Task: estimate the r²SCANh result for monoclinic AgGeSiP₃ (space group Cm, No. 8).
Answer: volume 20.0 Å³/atom

Task: estimate the PET-OMat-S (machine-learned potential) result for TaWGe2 (space group Pm) (remark: without LO-TO splitting).
Answer: highest zone-center phonon 262 cm-1

Q: What does r²SCAN+rVV10 give for orthorhombic OsBr₄ (space group Pbca, No. 61)?
A: The energy above hull is 32 meV/atom, the cohesive energy is 3.09 eV/atom, the density is 6.13 g/cm³ and the formation energy with spin-orbit coupling is -0.193 eV/atom.

Q: What does the RPA on the spins' coupling (on r²SCAN+U's orbitals) give for triclinic V₂Si₂O₇ (space group P-1, No. 2)?
A: The lead of parallel spins by the RPA is -6 meV per magnetic atom.

Task: estimate the mBEEF result for Sn2SiC (space group P3m1) (-1% uniaxial strain along [0001]).
Answer: volume 21.4 Å³/atom

Q: What does r²SCAN+rVV10 shifted to the HSE06 gap give for orthorhombic Rb₂PdI₂Br₂ (space group Pmm2, No. 25)?
A: The refractive index at long wavelengths is 1.89, the electronic permittivity is 3.58, the refractive index at 589 nm is 2.00, the birefringence at long wavelengths is 0.310, the birefringence at 589 nm is 0.430 and the onset of direct absorption at 1 per μm is 2.80 eV.

Q: What does DFT-r2SCAN give for tetragonal La₄YTi₄N₁₀ (space group I4/mmm, No. 139)?
A: The bulk modulus is 154 GPa.

Task: estimate the rMS-RPBEl result for trigonal Ru₃CuAl₆ (space group P3m1, No. 156).
Answer: density of states within about 0.2 eV of the Fermi level 0.480 states/eV per atom

Q: What does DFT-r2SCAN give for the 121Sb Mössbauer spectrum of Y5Ag2Sb (space group I4/mcm)?
A: The isomer shift against InSb (Sb) is 1.70 mm/s, the quadrupole coupling (Sb) is 1.67 mm/s, the field gradient Vzz (Sb) is -3.81 ×10²¹ V/m² and the field gradient's asymmetry (Sb) is 0.00.

Q: What does DFT-r2SCAN give for monoclinic La(SeO₃)₂ (space group C2/c, No. 15)?
A: The states at the Fermi level per eV per atom of its element (La 5d) is 0.013, the states at the Fermi level per eV per atom of its element (La 4f) is 0.007, the states at the Fermi level per eV per atom of its element (Se 4p) is 0.10 and the states at the Fermi level per eV per atom of its element (O 2p) is 0.16.

Q: What does DFT-r2SCAN give for hexagonal HfTa₆Sn₆ (space group P6/mmm, No. 191) (remark: metallic, and in good metals electrons carry most of the heat)?
A: The bulk over shear modulus is 1.51, the longitudinal sound speed is 4.47 km/s, the transverse sound speed is 2.65 km/s, the mean sound speed is 2.94 km/s, the Debye temperature is 318 K and the minimum lattice thermal conductivity is 0.72 W/(m K).

Task: estimate the DFT-r2SCAN result for BaSrMg2F8 (space group I-4).
Answer: bulk over shear modulus 4.44, longitudinal sound speed 4.50 km/s, transverse sound speed 1.87 km/s, mean sound speed 2.12 km/s, Debye temperature 254 K and minimum lattice thermal conductivity 0.75 W/(m K)

Q: What does HSE06 + spin-orbit coupling give for free holes in triclinic CaSi₂O₅?
A: The Seebeck coefficient at 300 K (doping 1e+18 per cm³) is 678 μV/K, the Seebeck coefficient at 300 K (doping 1e+19 per cm³) is 480 μV/K, the Seebeck coefficient at 300 K (doping 1e+20 per cm³) is 284 μV/K and the Seebeck coefficient at 300 K (doping 1e+21 per cm³) is 101 μV/K.

Task: estimate the DFT-r2SCAN result for orthorhombic Sc₃OsC₄ (space group Immm, No. 71).
Answer: reflectance (450 nm) 44 %, reflectance (550 nm) 46 %, reflectance (633 nm) 46 % and reflectance (650 nm) 47 %

Task: estimate the DFT-r2SCAN result for cubic Li₂AgSb (space group F-43m, No. 216).
Answer: shear modulus 24.2 GPa, Young's modulus 62.5 GPa, Poisson ratio 0.29, density 5.59 g/cm³, hydrostatic bulk modulus 50.3 GPa and universal anisotropy index 6.8

Q: What does DFT-r2SCAN give for tetragonal Hf₂V₃FeC₂ (space group P4mm, No. 99)?
A: The bulk modulus is 182 GPa.

Task: estimate the r²SCAN+U result for cubic K₄PaPu₃O₁₂ (space group Im-3m, No. 229).
Answer: sizes of spin moments (with spin-orbit coupling, Pu) 2.59 μB

Task: estimate the PET-MAD-S 1.6 (machine-learned potential) result for MoSiC2 (space group R3m).
Answer: formation energy 0.19 eV/atom

Q: What does r²SCAN+rVV10 give for monoclinic Y₃InTe (space group P2₁/m, No. 11)?
A: The colour CIELAB (L*) is 70, the colour CIELAB (a*) is 2, the colour CIELAB (b*) is 1 and the colour CIELAB (C*) is 3.

Q: What does EAM (force field) give for rhombohedral Ta₂MoCo₉ (space group R3m, No. 160)?
A: The shear modulus (Hill average) is 55.50 GPa, the Young's modulus (Hill average) is 152.1 GPa, the elastic constant C11 is 277.7 GPa, the elastic constant C12 is 191.3 GPa, the elastic constant C13 is 125.5 GPa and the elastic constant C33 is 316.3 GPa.

Q: What does HSE06+BSE give for monoclinic YAlCl₆ (space group C2, No. 5)?
A: The binding energy of the lowest direct exciton is 1.456 eV, the energy of the lowest bright exciton is 4.756 eV and the refractive index at 589 nm with excitons is 1.888.

Q: What does r²SCAN+rVV10 give for a BN/SnS₂ van der Waals heterostructure?
A: The binding energy is 14.7 meV/Å², the spacing is 3.44 Å and the interface dipole is -0.137 eV.

Q: What does DFT (LDA) give for orthorhombic BaHg₂ (space group Imma, No. 74)?
A: The density of states within about 0.2 eV of the Fermi level is 0.486 states/eV per atom.

Task: estimate the r²SCAN with HSE06 band edges result for Ge on B's site in CaSi(BO3)2 (space group R-3).
Answer: transition level above valence band (+1/-1) 4.99 eV and transition level below conduction band (+1/-1) 2.86 eV

Q: What does DFT-r2SCAN give for Sr2Cu4ZnGe3 (space group P-4m2) (remark: metallic, and in good metals electrons carry most of the heat)?
A: The bulk over shear modulus is 2.03, the longitudinal sound speed is 4.47 km/s, the transverse sound speed is 2.44 km/s, the mean sound speed is 2.72 km/s, the Debye temperature is 307 K and the minimum lattice thermal conductivity is 0.75 W/(m K).

Q: What does DFT-r2SCAN give for Sb on Si's site next to Sb on Si's site in zinc-blende SiGe (space group F-43m) (an ordered alloy)?
A: The binding energy (positive if they attract) (Sb_Si(+1) + Sb_Si(+1) → Sb_Si–Sb_Si(+2)) is -0.31 eV.

Q: What does DFT-r2SCAN give for orthorhombic Sc₃AsS₂ (space group Immm, No. 71)?
A: The phonon energy below which half of the resistivity at 77 K lies is 19 meV.

Task: estimate the r²SCAN+U result for LiFeSi₂O₆ pyroxene (space group C2/c, No. 15).
Answer: largest spin moment within a sphere 3.99 μB

Q: What does DFT-r2SCAN give for orthorhombic MgZnGe (space group Pnma, No. 62)?
A: The elastic constant (C11) is 129 GPa, the elastic constant (C12) is 27.8 GPa, the elastic constant (C13) is 44.4 GPa, the elastic constant (C22) is 140 GPa, the elastic constant (C23) is 52.0 GPa and the elastic constant (C33) is 130 GPa.

Q: What does r²SCAN+U give for rhombohedral CoAl₃O₆ (space group R3, No. 146)?
A: The rms displacement along one axis at 0 K (Co) is 0.031 Å, the rms displacement along one axis at 0 K (Al) is 0.041 Å and the rms displacement along one axis at 0 K (O) is 0.047 Å.

Q: What does r²SCAN+rVV10 give for monoclinic Li₃DyHo₂Te₆ (space group C2/m, No. 12) (remark: 4f levels left out)?
A: The energy above hull is 0.0 meV/atom, the density is 6.30 g/cm³ and the formation energy with spin-orbit coupling is -1.506 eV/atom.

Task: estimate the r²SCAN+rVV10 result for monoclinic Tl₂DyHoSe₄ (space group P2/m, No. 10).
Answer: electron effective mass 0.80 m_e